Calculated properties

When the O 1s core level of SnGe3O8 (Immm) (reference: IrO2, in space group 136) is calculated with r²SCAN, the VBM-referenced binding energy (BE) is 529.13 eV, the XPS chemical shift is -0.87 eV, the initial-state shift is -2.71 eV and the BE shift due to core-hole screening is 1.84 eV.